DFT results

1. pyrite-type magnesium peroxide: DFT (r2SCAN) unit cell volume (12 atoms) 112.4 Å³, volume per atom 9.370 Å³
2. tetragonal PdPtNi2Sn4 (P4mm): PET-OMat-S (machine-learned potential) unit cell volume (8 atoms) 147.5 Å³, volume per atom 18.44 Å³
3. tetragonal Ba4Sr2ZrO8 (I4/mmm): DFT-PBEsol unit cell volume 578.8 Å³, number of atoms in the cell 30
4. zinc-blende boron phosphide (F-43m): DFT-PBEsol unit cell volume (8 atoms) 92.38 Å³, volume per atom 11.55 Å³
5. K2Li4Ac2BiSb3 (Cm): DFT (r2SCAN) unit cell volume 742.2 Å³, number of atoms in the cell 24
6. rhombohedral Nb2CN (R-3m): DFT (LDA) unit cell volume (hexagonal axes) 127.9 Å³, number of atoms in the cell 12
7. Ca3Sb2 (Pnma): DFT (r2SCAN) unit cell volume 645.4 Å³, number of atoms in the cell 20, volume per atom 32.27 Å³
8. orthorhombic Ti4CoNi (Cmmm): EAM (force field) unit cell volume 184.5 Å³, number of atoms in the cell 12
9. Li5AlS4 (P21/m): hybrid DFT (HSE06) unit cell volume 330.8 Å³, number of formula units Z 2
10. BeCdZn2Se4 (Cm): DFT (r2SCAN) unit cell volume (Z = 2) 362.6 Å³, volume per atom 22.66 Å³
11. rhombohedral LiPtF6 (R-3): MACE-MPA-0 (machine-learned potential) unit cell volume (hexagonal axes) 329.0 Å³, number of atoms in the cell 24, volume per atom 13.71 Å³
12. Ti3Pt3Al2 (P63/mcm): DFT (r2SCAN) unit cell volume (16 atoms) 252.6 Å³